Calculated properties

TcO4Se (P2_1/m, no. 11) by r2SCAN+rVV10 -> E_f -1.1 eV per atom
monoclinic LiBO2 by r2SCAN+rVV10 -> E_f -2.6 eV per atom; vs measured: formation enthalpy = -1032.2 kJ/mol (298.15 K)
LaGe2 (P6/mmm, no. 191) by PET-OMat-S (machine-learned potential) -> E_f -0.7 eV per atom
KIF6 (R-3) by r2SCAN -> E_f -2.0 eV per atom
ordered In0.5Ga0.5Te (P4/mmm, no. 123) by PBE -> E_f -0.3 eV per atom
AgNi2MgY3 (Pmmn, no. 59) by r2SCAN -> E_f -0.3 eV per atom
BiMgNa (Pnma, no. 62) by r2SCAN -> E_f -0.5 eV per atom
Th2N2Te (I4/mmm) by PBE -> E_f -1.8 eV per atom
Ir3Te5Se (R3, no. 146) by r2SCAN -> E_f -0.3 eV per atom
stibioclaudetite (SbAsO3) by r2SCAN+D4 -> E_f -1.4 eV per atom
ZrO(SO4) (P4/nmm) by r2SCAN -> E_f -2.4 eV per atom
CuSmS2 (P2_1/c, no. 14) by r2SCAN -> E_f -1.6 eV per atom